DFT results

ordered HgSe0.5S0.5 (#115)
functional: Stillinger-Weber (force field)
unit cell volume: 106.3 Å³
number of atoms in the cell: 4

orthorhombic perovskite yttrium scandate
functional: DFT-PBE
unit cell volume (20 atoms): 249.6 Å³

AgLaOSe (#129)
functional: DFT (r2SCAN)
unit cell volume (8 atoms): 160.4 Å³

BiI3Sr3 (#167)
functional: DFT (r2SCAN)
volume of the conventional unit cell (hexagonal axes): 1733 Å³
number of atoms in the cell: 42